According to PBEsol, the (11-20) surface of Cu2HfGa [P63/mmc] has a surface energy of 1.98 J/m². At the r2SCAN level, a K₂TeO₃(0001) slab [P-3] shows a surface energy of 0.24 J/m². At the r2SCAN level, a Dy₂Fe₁₄Al₃(01-12) slab [R3m] shows a surface energy of 2.04 J/m². According to r2SCAN, the (210) surface of Sn3Ge [P-4m2] has a surface energy of 0.73 J/m².